DFT results

compound & space group & system & method & conduction band minimum below the vacuum level [eV] \\
\hline
Na$_{2}$MgCl$_{4}$(010) surface & Pbam & terminated by Na over Cl, from the bulk band edges & r2SCAN meta-GGA & 1.93 \\
RbYTe$_{2}$(10$\bar{1}$0) surface & P6$_{3}$/mmc & terminated by Rb (out of RbTe$_{2}$) over 2 Te (out of RbTe$_{2}$) and 2 Y, from the bulk band edges & r²SCAN+rVV10 & 2.58 \\
Hg$_{2}$SnSe$_{4}$(110) surface & I$\bar{4}$ & terminated by half a plane of Se over Se and HgSn, from the bulk band edges & HSE06 hybrid DFT & 5.32 \\
Cd$_{2}$HgZn$_{2}$S$_{5}$(010) surface & Cm & film thickness 7.9 Å & HSE06 hybrid DFT & 3.94 \\